{"compound": "Sc4Ti3O12", "space_group": "P1", "method": "r2SCAN", "remark": "signs depend on the cell's orientation", "EO coefficient r61 [pm/V]": 1.54, "EO coefficient r51 [pm/V]": -0.92, "EO coefficient r53 [pm/V]": -0.88, "EO coefficient r13 [pm/V]": 0.84, "EO coefficient r43 [pm/V]": -0.49, "EO coefficient r32 [pm/V]": 0.40}
{"compound": "cubic CuBr (110)/cubic AlP (110) heterointerface", "method": "r2SCAN+rVV10", "remark": "not checked against measurements", "valence-band edge of CuBr above that of AlP [eV]": 0.75, "conduction-band edge of CuBr above that of AlP [eV]": -0.26}
{"compound": "Ag3Sb2F18", "space_group": "P21/c", "method": "r2SCAN+rVV10", "mean Bader effective charge QB of Ag [e]": 1.51, "mean Bader effective charge QB of Sb [e]": 3.40, "mean Bader effective charge QB of F [e]": -0.63}
{"compound": "MnRhTiSe4", "space_group": "Cm", "method": "r2SCAN", "G [GPa]": 32.5, "elastic modulus (E) [GPa]": 84.1, "Poisson's ratio": 0.29, "volumetric mass density [g/cm^3]": 6.25, "bulk modulus [GPa]": 67.4, "A^U": 0.27}
{"compound": "diamond cubic elemental silicon", "space_group": "Fd-3m", "system": "substitutional S atom", "method": "HSE06", "E(+2/+1) - E_VBM [eV]": 0.54, "E_CBM - E(+2/+1) [eV]": 0.61, "E(+1/0) - E_VBM [eV]": 0.91, "E_CBM - E(+1/0) [eV]": 0.24, "measured": "Si (Fd-3m): defect level below the conduction band 0.3 eV (single crystal, for S, deep double donor), defect level below the conduction band 0.3 eV (for S, double donor, first donor level, substitutional site), defect level below the conduction band 0.6 eV (for S, donor, substitutional, ionisation of S+), defect level below the conduction band 0.37 eV (single crystal, for S, donor, singly ionized S center, infrared absorption)"}
{"compound": "TiCoGe", "space_group": "Pnma", "method": "PET-OMat-S (machine-learned potential)", "wavenumber of the lowest-lying optical phonon at the Brillouin zone centre (negative if imaginary) [cm⁻¹]": 90.29}
{"compound": "SbSBr (antimony sulfide bromide)", "space_group": "P3m1", "method": "rev-vdW-DF2", "wavenumber of the lowest-lying optical phonon at the Brillouin zone centre (negative if imaginary) [cm⁻¹]": 77.57, "direction-averaged lattice contribution to the thermal conductivity at 300 K [W/m·K]": 2.030, "basal-plane (⊥ c) lattice thermal conductivity at T = 300 K [W/m·K]": 2.640, "lattice thermal conductivity parallel to c (300 K) [W/m·K]": 0.810, "κl,avg (300 K, no isotope scattering) [W/m·K]": 2.036}
{"compound": "Ge2SnN4", "space_group": "R3m", "method": "r2SCAN", "remark": "doubtful", "harmonic average of the effective mass of holes over crystal directions [m_e]": 1.129}